DFT results

orthorhombic Mn5Ga2B2 (space group Cmce, orthorhombic) by r2SCAN -> electrons per atom (filled shells, Mn 3d) 5.7, band centre from the Fermi level (filled shells, Mn 3d) -2.71 eV, electrons per atom (filled shells, Ga 4s) 1.2, band centre from the Fermi level (filled shells, Ga 4s) -7.00 eV, electrons per atom (filled shells, Ga 4p) 2.4, band centre from the Fermi level (filled shells, Ga 4p) -3.80 eV
rhombohedral Mn2Se2S (space group R-3m, rhombohedral) by r²SCAN+rVV10 -> formation energy -0.80 eV per atom